- K₃MnGa₂O₆(OH)₄ [P1, no. 1]: r²SCAN shear modulus μ 9 GPa, tensile modulus 25 GPa
- BaLa₄Cr₄TiO₁₅ [Cmmm, no. 65]: r2SCAN+U shear modulus μ 116 GPa, tensile modulus 289 GPa, Poisson ratio 0.25, density 6.65 g/cm^3, bulk modulus 194 GPa, universal anisotropy index A^U 0.05
- YScNiRu [P4mm, no. 99]: r²SCAN shear modulus μ 53.4 GPa, tensile modulus 139 GPa, Poisson ratio 0.30, density 6.91 g/cm^3, bulk modulus 116 GPa, universal anisotropy index A^U 0.31
- Mn₅Co₆Ga [Immm, no. 71]: r²SCAN shear modulus μ 122 GPa, tensile modulus 305 GPa
- PuFeAl₂ [Cmcm, no. 63]: r²SCAN shear modulus μ 56 GPa, tensile modulus 138 GPa
- Ni₈PdPt₃Ir₄O₃₂ [Pmm2, no. 25]: r²SCAN shear modulus μ 77 GPa, tensile modulus 203 GPa
- Mn₂HgSn [C2/m, no. 12]: r2SCAN+rVV10 shear modulus μ 22 GPa, tensile modulus 59 GPa
- LaZrRh [P4/nmm, no. 129]: r²SCAN shear modulus μ 21.4 GPa, tensile modulus 59.4 GPa, Poisson ratio 0.39, density 7.46 g/cm^3, bulk modulus 87.4 GPa, universal anisotropy index A^U 1.0
- filled skutterudite SrRu₄As₁₂: r²SCAN shear modulus μ 78.0 GPa, tensile modulus 195 GPa, Poisson ratio 0.25, density 7.38 g/cm^3, bulk modulus 132 GPa, universal anisotropy index A^U 0.01
- SrBiCr2O6 [P1]: r2SCAN+U shear modulus μ 86.6 GPa, tensile modulus 216 GPa, Poisson ratio 0.25, density 7.10 g/cm^3, bulk modulus 141 GPa, universal anisotropy index A^U 0.15
- Zr₂ZnSi [Amm2, no. 38]: r²SCAN shear modulus μ 83.2 GPa, tensile modulus 206 GPa, Poisson ratio 0.24, density 6.23 g/cm^3, bulk modulus 131 GPa, universal anisotropy index A^U 0.74
- beta-pentalithium aluminate: r²SCAN shear modulus μ 56.2 GPa, tensile modulus 139 GPa, Poisson ratio 0.24, density 2.27 g/cm^3, bulk modulus 87.5 GPa, universal anisotropy index A^U 0.14; vs observed: Li5AlO4 (phase not stated): density 2.22 g/cm³